With DFT-HSE06, we obtain for a Cu₂HgSiTe₂Se₂(111) slab [Fmm2, no. 42] (half a layer of Hg termination above Te, from the bulk band edges) a valence band maximum below the vacuum level of 4.9 eV.

Calculations on an alpha-UO₃(101̄0) slab [P3̄m1, no. 164] (film 16.3 angstroms in thickness) with rVV10+U yield a valence band maximum below the vacuum level of 7.5 eV.

Calculations on the (101) surface of KCuAlF6 [Pnma] (ending in F over Cu and K, from the bulk band edges) with DFT-r2SCAN yield a valence band maximum below the vacuum level of 6.3 eV.

Calculations on a RhAsO₄(110) slab [I4₁md, no. 109] (2 O termination above RhAs, from the bulk band edges) with DFT-r2SCAN yield a valence band maximum below the vacuum level of 6.4 eV.

With r²SCAN+D4, we obtain for a ThS₂(0001) slab [P6₃/mmc, no. 194] a valence band maximum below the vacuum level of 7.0 eV.

Calculations on a Ba₂Cd₂Sb₃(010) slab [C2/m, no. 12] (Ba₂Cd₂Sb₃ termination above Ba₂Cd₂Sb₃, from the bulk band edges) with DFT-HSE06 yield a valence band maximum below the vacuum level of 3.6 eV.

Calculations on an ordered Hg₀.₅Zn₀.₅Te(100) slab [Pmc2₁, no. 26] (HgTe termination above ZnTe, from the bulk band edges) with r²SCAN+rVV10 yield a valence band maximum below the vacuum level of 5.0 eV.

Calculations on a Sr₂MgMoO₆(001) slab [I4/m, no. 87] (Sr₂O₂ termination above MgMoO₄, from the bulk band edges) with DFT-r2SCAN yield a valence band maximum below the vacuum level of 4.7 eV.

With HISS, we obtain for a vanadium atom occupying a Ti lattice site in a sheet of TiS₂I₂ (1 of 8 replaced) a valence band maximum below the vacuum level of 6.7 eV.

Calculations on the (010) surface of La3SiN4F [Pnma] (ending in La over N, from the bulk band edges) with DFT-r2SCAN yield a valence band maximum below the vacuum level of 2.4 eV.

Calculations on a Cu₂AlBSe₄(110) slab [I4̄, no. 82] (CuBSe₂ termination above Se, from the bulk band edges) with DFT-HSE06 yield a valence band maximum below the vacuum level of 5.8 eV.

Calculations on the (001) surface of SrY2O4 [Pnma] (ending in O over O and Sr, from the bulk band edges) with DFT-r2SCAN yield a valence band maximum below the vacuum level of 5.6 eV.

Calculations on a sheet of W5S7Se3 [Cm] (1 layer) with HSE06+D3(BJ) (remark: doubtful) yield a valence band maximum below the vacuum level of 5.8 eV.

With DFT-r2SCAN, we obtain for an ordered In₀.₅Al₀.₅N(100) slab [Pna2₁, no. 33] a valence band maximum below the vacuum level of 5.4 eV.

With r²SCAN+U, we obtain for a Fe₂B₂O₅(102̄) slab [P1̄, no. 2] (O termination above O and Fe₂B₂O, from the bulk band edges) a valence band maximum below the vacuum level of 4.9 eV.

Calculations on a BaP₄Te₂(101) slab [Pnma, no. 62] (half a layer of Te termination above Ba, from the bulk band edges) with r²SCAN+rVV10 yield a valence band maximum below the vacuum level of 4.7 eV.

Calculations on a Cu₃VSeS₃(0001) slab [R3m, no. 160] (V termination above SeS₃, from the bulk band edges) with DFT-r2SCAN yield a valence band maximum below the vacuum level of 4.3 eV.

Calculations on a Cs₂SbICl₅(101) slab [P4/mmm, no. 123] with DFT-r2SCAN yield a valence band maximum below the vacuum level of 5.3 eV.

With DFT-r2SCAN, we obtain for the (101) surface of Sr2CuTeO6 [I4/m] a valence band maximum below the vacuum level of 5.2 eV.

Calculations on a C₁₆H₁₄CaN₂O₄(111̄) slab [C2/c, no. 15] (O (out of COH₂) termination above H, half a layer of H, CH₂ (out of COH₂) and C₃OH, from the bulk band edges) with r²SCAN+rVV10 yield a valence band maximum below the vacuum level of 5.9 eV.

With DFT-r2SCAN, we obtain for a LiTbSe₂(0001) slab [R3̄m, no. 166] (half a layer of Li termination above Se, from the bulk band edges) (remark: 4f levels left out) a valence band maximum below the vacuum level of 4.6 eV.

With DFT-HSE06, we obtain for a Cs₃NpO₄(OH)₂·3H₂O(111̄) slab [C2/c, no. 15] (2 H termination above O (out of CsO₂), H, 2 Cs, CsO (out of CsO₂), O, OH, O₃H, H, H and H, from the bulk band edges) a valence band maximum below the vacuum level of 5.5 eV.

Calculations on a Ca₃C₃Cl₂(130) slab [Cmcm, no. 63] with DFT-r2SCAN yield a valence band maximum below the vacuum level of 3.3 eV.

Calculations on a TiVO₄(110) slab [C2/m, no. 12] (O termination above O and V, from the bulk band edges) with DFT-HSE06 yield a valence band maximum below the vacuum level of 7.0 eV.